compound & symmetry & method & result \\
\hline
LiIrTl2H6 & P-3m1 & DFT (r2SCAN) & electric field gradient Vzz at H 1.14 ×10²¹ V/m²; ηQ(H) 0.09; modulus of the hydrogen nuclear quadrupole coupling e²Qq/h 0.079 MHz; highest NQR transition frequency for H 0.061 MHz \\
Ba2In3Ge & Cm, No. 8 & DFT (r2SCAN) & electric field gradient Vzz at Ge -3.48 ×10²¹ V/m²; ηQ(Ge) 0.47; modulus of the germanium nuclear quadrupole coupling e²Qq/h 16.5 MHz; highest NQR transition frequency for Ge 2.70 MHz \\
MnRuO4 & I41md, No. 109 & r2SCAN+U & electric field gradient Vzz at Mn -3.96 ×10²¹ V/m²; ηQ(Mn) 0.44; modulus of the manganese nuclear quadrupole coupling e²Qq/h 31.6 MHz; highest NQR transition frequency for Mn 9.15 MHz; electric field gradient Vzz at Ru 13.6 ×10²¹ V/m²; ηQ(Ru) 0.14 \\
Mg4Rh3Zn & I4/mmm, No. 139 & DFT (r2SCAN) & electric field gradient Vzz at Mg -0.50 ×10²¹ V/m²; ηQ(Mg) 0.20; modulus of the magnesium nuclear quadrupole coupling e²Qq/h 2.41 MHz; highest NQR transition frequency for Mg 0.717 MHz; electric field gradient Vzz at Zn -2.41 ×10²¹ V/m²; ηQ(Zn) 0.00 \\